Simulation summary

Task: estimate the r²SCAN+rVV10 and r²SCAN result for Ag2BaSiTe3Se [Cm].
Answer: ν of the strongest IR band 400 cm⁻¹, intensity of the strongest IR band 320 km/mol, total infrared intensity 1302 km/mol and highest polar longitudinal optical phonon frequency 411 cm⁻¹

Task: estimate the r²SCAN with HSE06 band edges result for an aluminum substitutional on tin (Al(Sn)) in langasite-type SnGa5La3O14 (remark: further charges may be stable; By its imaginary polar vibration the perfect crystal would distort at 0 K, and these numbers are for the undistorted form).
Answer: N_unpaired (q = +2) 1, N_unpaired (q = 0) 1 and N_unpaired (q = -1) 0.00

Q: What does r2SCAN meta-GGA give for ψ-In2Au3?
A: The absorption cross section per particle volume (C_abs/V) for a small sphere immersed in water, 400 to 700 nm is 13 μm²/μm³ and the absorption cross section per particle volume (C_abs/V) for a small sphere immersed in water, 700 to 1350 nm is 3.0 μm²/μm³.

Task: estimate the r2SCAN meta-GGA result for the scandium vanadium chloride ScVCl6 [P-31c].
Answer: bulk elastic modulus 12 GPa

Task: estimate the r²SCAN with HSE06 band edges result for a silver-site vacancy (V(Ag)) in CdCuAgSiSe4 [I-4] (in the growth that favours it most).
Answer: defect formation energy E^f for a mid-gap Fermi level 0.27 eV

Task: estimate the r²SCAN+rVV10 shifted to the HSE06 gap result for the barium europium iodide BaEu2I6 [P-31m].
Answer: threshold energy for direct absorption of 1 per micrometer 3.50 eV, theoretical optical absorption onset relative to Eg 0.10 eV, threshold energy for direct absorption of 10 per micrometer 3.91 eV, coefficient of direct absorption for 589 nm light 0.00 per μm and η_max of an ideal 0.5 μm thick solar cell (direct transitions only) 1.2 %

Task: estimate the r2SCAN meta-GGA result for the zirconium molybdenum nitride Zr2MoN3 [C2/m].
Answer: ΔEf -1.40 eV atom⁻¹

Q: What does r²SCAN+rVV10 give for the strontium indium selenide Sr5InSe6 [C2/m]?
A: The hole effective mass along [100] is 4.0 m_e, the b-axis hole mass mh,b is 5.2 m_e and the out-of-plane hole effective mass (⊥ ab) is 6.1 m_e.

Q: What does r2SCAN meta-GGA give for the magnesium zirconium ruthenium silicide MgZr2Ru5Si2 [P4/mbm]?
A: The mean atomic volume is 15.3 Å³ per atom.

Task: estimate the AM05 result for the lutetium cobalt carbide LuCoC2 [P4/nmm].
Answer: N(E) within ~0.2 eV of EF 0.204 states/eV per atom

Task: estimate the r²SCAN+rVV10 result for Cmce CoGe2(110) on P-3m1 MgCl2(0001).
Answer: shortest nearest-neighbour distance across the interface 3.30 angstrom and dipole-induced potential shift at the interface 0.424 eV

Q: What does r2SCAN meta-GGA give for BiPtScO6 [P42nm]?
A: The average phonon frequency of the Bi atoms is 151 cm⁻¹, the average phonon frequency of the Pt atoms is 200 cm⁻¹, the average phonon frequency of the Sc atoms is 272 cm⁻¹ and the average phonon frequency of the O atoms is 441 cm⁻¹.